First-principles data

## BiKO6Sn2 (#99)
HSE06 results
cell volume: 136.5 Å³
number of formula units Z: 1

## BNbPt7 (#124)
LDA results
cell volume V: 520.9 Å³
number of formula units Z: 4

## B6HfSc2 (#191)
PBEsol results
volume of the unit cell: 87.96 Å³
number of formula units Z: 1
volume per atom: 9.774 Å³

## KNi2Pb9 (#191)
PBE results
unit cell volume (12 atoms): 367.9 Å³

## HfGeO4 (I41/amd)
PBEsol results
unit-cell volume (Z = 4): 278.3 Å³

## Ag8Al6F32InMo (#2)
r2SCANh results
volume of the unit cell (48 atoms): 593.8 Å³

## Sr2BiFeO6 (Fm-3m)
r2SCAN results
remark: not the ground state
conventional cell volume (Z = 4): 533.2 Å³

## Ba4Ru3O10 (Cmce)
vdW-DF-cx results
cell volume V (68 atoms): 981.2 Å³

## Cs4SeTe (#123)
LDA results
unit cell volume: 293.1 Å³
number of formula units Z: 1

## B3ScTa (#63)
r2SCAN results
unit cell volume: 208.4 Å³
number of atoms in the cell: 20

## Li5PS (#123)
PBEsol results
unit-cell volume: 97.06 Å³
number of atoms in the cell: 7

## CoFeSiTi (#131)
PBEsol results
unit cell volume: 90.87 Å³
number of formula units Z: 2

## Sn3Se5 (P-3m1)
r2SCAN+rVV10 results
unit cell volume: 427.8 Å³
number of atoms in the cell: 16

## Fe7Ni3 (#12)
MACE-MPA-0 (machine-learned potential) results
conventional cell volume (Z = 2): 231.4 Å³

## Cd2ZnSe3 (P3m1)
r2SCAN results
cell volume (6 atoms): 160.0 Å³

## Y3Cu4Sn4 (Immm)
r2SCAN results
conventional cell volume (Z = 2): 452.5 Å³